PET-MAD-S 1.6 (machine-learned potential) predicts that Zr₂Mo₂C₃Si [No. 44] has a cell volume per atom of 13.2 Å^3/atom.
r2SCAN gives ZrPdGe [No. 11] a formation energy from the elements of -0.95 eV atom⁻¹.
r2SCAN predicts that Ti₃In [No. 59] has a formation energy from the elements of -0.19 eV atom⁻¹.
r2SCAN shifted to the HSE06 gap gives CeMgS3 [P21/m] a calculated absorption threshold measured from the band-gap energy of 0.15 eV, a direct absorption onset at α = 10 μm⁻¹ of 1.39 eV, an optical absorption coefficient for vertical transitions at a wavelength of 589 nm of 36 per μm and a theoretical maximum power conversion efficiency of a 0.5 μm thick solar cell from direct absorption of 24.0 %.